Computed values

CsKAs2F12 (space group P-1) was studied in PET-MAD-S 1.6 (machine-learned potential), where its cell volume V equals 245.1 Å³ and its number of atoms in the cell equals 16.

Within GGA-PBE, orthorhombic LiLa$_4$CuO$_8$ (space group Cmmm) is found to have a cell volume V of 409.1 Å³, a number of formula units Z of 2 and a volume per atom of 14.61 Å³.

Within r2SCAN+rVV10, cubic Cs$_2$KP (space group F$\bar{4}$3m) is found to have a cell volume V of 583.5 Å³ and a number of formula units Z of 4.

Within SevenNet-l3i5 (machine-learned potential), Ir3S2Te4 (space group C2/m) is found to have a cell volume V of 403.0 Å³ and a number of formula units Z of 2.

orthorhombic Co$_3$Pt$_2$PdNi$_6$ (space group Pmm2) was studied in EAM (force field), where its cell volume V equals 141.0 Å³ and its number of formula units Z equals 1.

Within r²SCAN, tetragonal LaCoGe (space group P4/nmm) is found to have a cell volume V of 127.0 Å³ and a number of atoms in the cell of 6.

rhombohedral Si$_2$CN (space group R$\bar{3}$m) was studied in DFT-LDA, where its cell volume V (hexagonal axes) equals 103.2 Å³ and its number of atoms in the cell equals 12.

tetragonal PbSn$_2$O$_3$ (space group P4/nmm) was studied in DFT-LDA, where its cell volume V equals 209.5 Å³, its number of atoms in the cell equals 12 and its volume per atom equals 17.46 Å³.

TaMoN2 (space group P63/mmc) was studied in GGA-PBEsol, where its cell volume V equals 81.83 Å³ and its number of atoms in the cell equals 8.

LaYAlSi (space group Amm2) was studied in r²SCAN, where its cell volume V (8 atoms) equals 205.1 Å³.

cubic MgZn$_3$O$_4$ (space group Pm$\bar{3}$m) was studied in r²SCAN, where its cell volume V equals 76.99 Å³ and its number of formula units Z equals 1.

hexagonal Na$_2$LiSb (space group P6$_3$/mmc) was studied in r²SCAN, where its cell volume V equals 205.7 Å³ and its number of formula units Z equals 2.

Within r2SCAN+D4, triclinic KSbSe$_2$ (space group P$\bar{1}$) is found to have a cell volume V of 490.9 Å³ and a number of atoms in the cell of 16.

cubic KUOsO$_6$ (space group F$\bar{4}$3m) was studied in r²SCAN, where its cell volume V (Z = 4) equals 520.9 Å³.

zinc-blende boron phosphide was studied in r2SCAN+D4, where its cell volume V (Z = 4) equals 92.38 Å³ and its volume per atom equals 11.55 Å³.

tetragonal Pd$_2$AuIn (space group P4/mmm) was studied in DFT-LDA, where its cell volume V (4 atoms) equals 63.09 Å³ and its volume per atom equals 15.77 Å³.

Within PET-OMAD-S (machine-learned potential), tetragonal Sr$_3$CaMg$_2$ (space group P4/mmm) is found to have a cell volume V of 233.4 Å³ and a number of formula units Z of 1.

Within EAM (force field), tetragonal PdAg$_3$ (space group I4/mmm) is found to have a cell volume V of 130.7 Å³ and a number of atoms in the cell of 8.

rhombohedral Y$_2$Fe$_2$Co$_{15}$ (space group R$\bar{3}$m) was studied in GGA-PBE, where its cell volume V (hexagonal axes, Z = 3) equals 723.9 Å³.

Within SevenNet-0 (machine-learned potential), rhombohedral Pt$_2$NiSi$_4$ (space group R$\bar{3}$m) is found to have a cell volume V (hexagonal axes) of 316.0 Å³ and a number of atoms in the cell of 21.

Within PBE+D3(BJ), trigonal HfSSe (space group P3m1) (remark: doubtful) is found to have a cell volume V of 68.55 Å³, a number of atoms in the cell of 3 and a volume per atom of 22.85 Å³.

rhombohedral Mn$_2$IBrCl$_2$ (space group R3m) was studied in r2SCAN+U+rVV10, where its cell volume V (hexagonal axes) equals 477.9 Å³ and its number of formula units Z equals 3.

Within r²SCAN, orthorhombic Rb$_2$Co$_3$S$_4$ (space group Fmmm) is found to have a cell volume V of 793.0 Å³ and a number of atoms in the cell of 36.

calcite-type indium borate was studied in HSE, where its cell volume V (hexagonal axes, 30 atoms) equals 314.4 Å³.